* Zn3LaAs3 [R-3]: r²SCAN average Bader charge of La 1.68 e, average Bader charge of Zn 0.54 e, average Bader charge of As -1.10 e
* Ni2Si3 [P63/mmc]: LDA net magnetic moment μ 0.00 μB/atom
* SnS [Cmcm]: r2SCAN+rVV10 (remark: has imaginary modes) lowest phonon frequency ω_min (imaginary shown as negative) -50 cm⁻¹, ω_max 314 cm⁻¹, highest Γ-point LO phonon wavenumber 314 cm⁻¹
* Ga2Au2MgSc [P-3m1]: r²SCAN unscreened Drude ħω_p 5.77 eV, lowest bare plasma energy over all polarisations 5.15 eV, lowest-energy plasmon 12.58 eV, plasmonic FOM (−Re ε/Im ε) at 633 nm 0.09, opaque-surface solar absorptance α_sol 40 %, T_lum (film thickness 10 nm) 31 %
* ZnBa2TeO6 [R-3m], (0001) facet, terminated by half a layer of Zn over BaO3, from the bulk band edges: r²SCAN CBM depth below vacuum 1.29 eV
* Lu4Sr3O9 [R3]: r²SCAN 5d orbital population per Lu atom (occupied states) 1.3, centroid of the occupied Lu 5d PDOS (E_VBM = 0) -2.37 eV, 4f orbital population per Lu atom (occupied states) 14, centroid of the occupied Lu 4f PDOS (E_VBM = 0) -1.56 eV, 2p orbital population per O atom (occupied states) 5.1, centroid of the occupied O 2p PDOS (E_VBM = 0) -1.79 eV
* AlGaScN3 [P63mc]: PET-MAD-S 1.6 (machine-learned potential) polycrystalline shear modulus in the Voigt-Reuss-Hill approximation 77.42 GPa, Young's modulus (Voigt–Reuss–Hill average) 202.2 GPa, elastic stiffness constant C11 297.1 GPa, elastic stiffness constant C12 115.1 GPa, elastic stiffness constant C13 111.7 GPa, elastic stiffness constant C33 291.0 GPa
* BiY4Te3 [I4/mmm]: r2SCAN+rVV10 shortest Y–Te distance 3.08 Å, shortest Y–Bi distance 3.09 Å